Calculated properties

With r2SCAN, we obtain for Ba2Ni7P4 (Pmn21) an E above hull of 64 meV per atom, an atomisation energy per atom of 4.56 eV/atom, a N(E$_F$) of 0.65 per eV per atom, an unrenormalised electronic heat capacity coefficient of 19.9 mJ/(mol K²) and a crystallographic density D$_x$ of 6.63 g/cm^3. With r2SCAN, we obtain for Zr$_2$FeIr (P4/mmm) an E above hull of 84 meV per atom, an atomisation energy per atom of 6.32 eV/atom, a N(E$_F$) of 0.63 per eV per atom, an unrenormalised electronic heat capacity coefficient of 5.88 mJ/(mol K²), a crystallographic density D$_x$ of 10.38 g/cm^3 and an energy of formation including the spin-orbit interaction of -0.523 eV/atom. With r2SCAN, we obtain for BaRh2Ga (R-3m) an E above hull of 48 meV per atom, an atomisation energy per atom of 4.45 eV/atom, a N(E$_F$) of 0.78 per eV per atom, an unrenormalised electronic heat capacity coefficient of 7.32 mJ/(mol K²) and a crystallographic density D$_x$ of 7.21 g/cm^3. With r2SCAN, we obtain for SrYRu2Si2 (P4mm) an E above hull of 87 meV per atom, an atomisation energy per atom of 5.36 eV/atom, a N(E$_F$) of 0.64 per eV per atom, an unrenormalised electronic heat capacity coefficient of 9.00 mJ/(mol K²) and a crystallographic density D$_x$ of 5.60 g/cm^3. With r2SCAN, we obtain for CsAgH$_2$ (I$\bar{4}$2d) a constant-volume heat capacity at 50 K of 38.0 J/(mol K), a constant-volume heat capacity at 100 K of 55.2 J/(mol K), a constant-volume heat capacity at 200 K of 70.8 J/(mol K), a constant-volume heat capacity at 298 K of 77.6 J/(mol K), a constant-volume heat capacity at 600 K of 88.4 J/(mol K) and a constant-volume heat capacity at 1000 K of 94.4 J/(mol K). Calculations on K$_2$PaUTe$_4$ (P2/m) with r2SCAN+rVV10 yield an E above hull of 9 meV per atom, an atomisation energy per atom of 4.29 eV/atom, a N(E$_F$) of 0.29 per eV per atom, an unrenormalised electronic heat capacity coefficient of 5.44 mJ/(mol K²), a crystallographic density D$_x$ of 6.14 g/cm^3 and an energy of formation including the spin-orbit interaction of -1.176 eV/atom. With PBEsol+DMFT, we obtain for LaNiP (I4$_1$md) a coefficient of the T-linear term in the electronic heat capacity of 4.356 mJ/(mol K²). Calculations on Cu$_4$S$_3$O (I$\bar{4}$2m) with PBEsol+DMFT yield a coefficient of the T-linear term in the electronic heat capacity of 5.904 mJ/(mol K²). Calculations on WIrCo$_2$ (Cmcm) ((010) plane strained biaxially by +1.6%, remaining dimensions unchanged) with PBEsol+DMFT yield a coefficient of the T-linear term in the electronic heat capacity of 15.276 mJ/(mol K²). Calculations on MoPt$_4$Cu (C2/m) with r2SCAN yield an E above hull of 65 meV per atom, an atomisation energy per atom of 5.60 eV/atom, a N(E$_F$) of 0.67 per eV per atom, an unrenormalised electronic heat capacity coefficient of 9.42 mJ/(mol K²), a crystallographic density D$_x$ of 17.67 g/cm^3 and an energy of formation including the spin-orbit interaction of -0.207 eV/atom. Calculations on V$_4$CoSe$_8$ (C2/m) with PBEsol+DMFT yield a coefficient of the T-linear term in the electronic heat capacity of 115.28 mJ/(mol K²). With r2SCAN, we obtain for Tb$_2$Ti$_3$Si$_4$ (P4$_1$2$_1$2) an E above hull of 0.0 meV per atom, a N(E$_F$) of 0.61 per eV per atom, an unrenormalised electronic heat capacity coefficient of 12.87 mJ/(mol K²), a crystallographic density D$_x$ of 5.89 g/cm^3 and a total magnetization excluding 4f moments of 1.43 μB per formula unit. Calculations on LaMnNP (P4/nmm) (+3% biaxial strain in the (001) plane) with PBEsol+DMFT yield a coefficient of the T-linear term in the electronic heat capacity of 9.836 mJ/(mol K²). Calculations on ZrHfN2 (P-6m2) with PET-OMAD-S (machine-learned potential) yield an entropy at 298.15 K of 78.72 J/(mol K). Calculations on Ta4NiP (P4/mcc) with r2SCAN yield a constant-volume heat capacity at 50 K of 39.6 J/(mol K), a constant-volume heat capacity at 100 K of 89.4 J/(mol K), a constant-volume heat capacity at 200 K of 127.2 J/(mol K), a constant-volume heat capacity at 298 K of 138.6 J/(mol K), a constant-volume heat capacity at 600 K of 147.0 J/(mol K) and a constant-volume heat capacity at 1000 K of 148.8 J/(mol K). With PBEsol+DMFT, we obtain for YTi$_2$InC (P4/mmm) a coefficient of the T-linear term in the electronic heat capacity of 13.500 mJ/(mol K²). With r2SCAN+rVV10, we obtain for La$_4$GeBiSe$_2$ (P2/m) an E above hull of 46 meV per atom, an atomisation energy per atom of 5.34 eV/atom, a N(E$_F$) of 0.30 per eV per atom, an unrenormalised electronic heat capacity coefficient of 5.60 mJ/(mol K²), a crystallographic density D$_x$ of 6.67 g/cm^3 and an energy of formation including the spin-orbit interaction of -1.725 eV/atom. Calculations on Ga$_2$GeSe (I$\bar{4}$2d) with r2SCAN yield a mean atomic volume V$_{at}$ (T = 300 K) of 23.97 Å3/atom, a mass density at room temperature of 5.04 g/cm^3, a static bulk modulus of 60 GPa, a bulk modulus (0 K) of 59 GPa, a bulk modulus (300 K) of 57 GPa and a constant-pressure heat capacity at room temperature of 94.8 J/(mol K). With r2SCAN, we obtain for Ta$_2$V$_{11}$ (R$\bar{3}$m) an E above hull of 63 meV per atom, an atomisation energy per atom of 5.18 eV/atom, a N(E$_F$) of 0.85 per eV per atom, an unrenormalised electronic heat capacity coefficient of 26.1 mJ/(mol K²), a crystallographic density D$_x$ of 8.12 g/cm^3 and an energy of formation including the spin-orbit interaction of -0.002 eV/atom. With r2SCAN, we obtain for Zr$_4$Mn$_4$Si$_7$ (I4/mmm) an E above hull of 5 meV per atom, an atomisation energy per atom of 5.24 eV/atom, a N(E$_F$) of 0.50 per eV per atom, an unrenormalised electronic heat capacity coefficient of 17.5 mJ/(mol K²) and a crystallographic density D$_x$ of 5.84 g/cm^3. With r2SCAN+U, we obtain for YCr(BO$_3$)$_2$ (R$\bar{3}$) a constant-volume heat capacity at 50 K of 16 J/(mol K), a constant-volume heat capacity at 100 K of 54 J/(mol K), a constant-volume heat capacity at 200 K of 116 J/(mol K), a constant-volume heat capacity at 298 K of 155 J/(mol K), a constant-volume heat capacity at 600 K of 210 J/(mol K) and a constant-volume heat capacity at 1000 K of 233 J/(mol K). Calculations on ScMg4 (R-3m) with r2SCAN yield an E above hull of 58 meV per atom, an atomisation energy per atom of 2.14 eV/atom, a N(E$_F$) of 0.66 per eV per atom, an unrenormalised electronic heat capacity coefficient of 7.75 mJ/(mol K²) and a crystallographic density D$_x$ of 2.03 g/cm^3. With PET-OMAD-S (machine-learned potential), we obtain for BeSiP$_2$ (I$\bar{4}$2d) an average linear thermal expansion coefficient at room temperature of 3.058 ×10⁻⁶ K⁻¹, a mode-averaged Grüneisen parameter at room temperature of 0.453, a constant-pressure heat capacity at room temperature of 75.36 J/(mol K) and an entropy at 298.15 K of 68.96 J/(mol K). Calculations on ZrPtIn (P$\bar{6}$2c) with r2SCAN yield an E above hull of 0.0 meV per atom, an atomisation energy per atom of 5.52 eV/atom, a N(E$_F$) of 0.35 per eV per atom, an unrenormalised electronic heat capacity coefficient of 2.49 mJ/(mol K²), a crystallographic density D$_x$ of 11.38 g/cm^3 and an energy of formation including the spin-orbit interaction of -0.928 eV/atom. Calculations on Y$_2$Fe$_3$Ru (P6$_3$/mmc) with r2SCAN yield an E above hull of 77 meV per atom, an atomisation energy per atom of 4.84 eV/atom, a N(E$_F$) of 0.72 per eV per atom, an unrenormalised electronic heat capacity coefficient of 10.14 mJ/(mol K²) and a crystallographic density D$_x$ of 7.21 g/cm^3. With r2SCAN, we obtain for Cu$_3$Zn (Imm2) an E above hull of 15 meV per atom, an atomisation energy per atom of 3.35 eV/atom, a N(E$_F$) of 0.26 per eV per atom, an unrenormalised electronic heat capacity coefficient of 2.40 mJ/(mol K²) and a crystallographic density D$_x$ of 8.93 g/cm^3. With r2SCAN+rVV10, we obtain for LaZrSb$_2$ (R$\bar{3}$m) an E above hull of 57 meV per atom, an atomisation energy per atom of 5.07 eV/atom, a N(E$_F$) of 0.57 per eV per atom, an unrenormalised electronic heat capacity coefficient of 5.36 mJ/(mol K²), a crystallographic density D$_x$ of 6.76 g/cm^3 and an energy of formation including the spin-orbit interaction of -1.124 eV/atom. With PBEsol+DMFT, we obtain for TaNbIr6 (P-6m2) (1 + 1 superlattice) a coefficient of the T-linear term in the electronic heat capacity of 6.320 mJ/(mol K²). With r2SCAN+rVV10, we obtain for ZrMo$_2$O$_8$ (C2/m) a vib. entropy (50 K) of 22 J/(mol K), a vib. entropy (100 K) of 68 J/(mol K), a vib. entropy (200 K) of 161 J/(mol K), a vib. entropy (298 K) of 234 J/(mol K), a vib. entropy (600 K) of 394 J/(mol K) and a vib. entropy (1000 K) of 526 J/(mol K). Experimentally, ZrMo2O8 (cubic, Pa-3) has a standard entropy of 254.3 J/(mol K) (298.15 K, small chemical and phase impurities present). Calculations on NiPtF$_6$ (P$\bar{3}$1c) with r2SCAN+U yield a constant-volume heat capacity at 50 K of 27.2 J/(mol K), a constant-volume heat capacity at 100 K of 72.8 J/(mol K), a constant-volume heat capacity at 200 K of 132.0 J/(mol K), a constant-volume heat capacity at 298 K of 160.8 J/(mol K), a constant-volume heat capacity at 600 K of 188.0 J/(mol K) and a constant-volume heat capacity at 1000 K of 195.2 J/(mol K). Calculations on Mg$_2$Ir$_5$GeB$_2$ (P4/mbm) with r2SCAN yield an E above hull of 0.0 meV per atom, an atomisation energy per atom of 6.08 eV/atom, a N(E$_F$) of 0.12 per eV per atom, an unrenormalised electronic heat capacity coefficient of 2.8 mJ/(mol K²), a crystallographic density D$_x$ of 14.19 g/cm^3 and an energy of formation including the spin-orbit interaction of -0.520 eV/atom. With r2SCAN, we obtain for CaMgSi (P4/nmm) a lowest Γ-point phonon frequency excluding acoustic modes (imaginary reported as negative) of 142.3 1/cm, an average linear thermal expansion coefficient at room temperature of 14.61 ×10⁻⁶ K⁻¹, a CTE perpendicular to c at room temperature of 15.94 ×10⁻⁶ K⁻¹, an α$_c$ at room temperature of 11.95 ×10⁻⁶ K⁻¹, a mode-averaged Grüneisen parameter at room temperature of 1.401 and a constant-pressure heat capacity at room temperature of 69.99 J/(mol K).